Calculated properties

We ran DFT (PBEsol) on rocksalt cesium fluoride and found that its unit cell volume is 211.4 Å³, its number of atoms in the cell is 8 and its volume per atom is 26.43 Å³.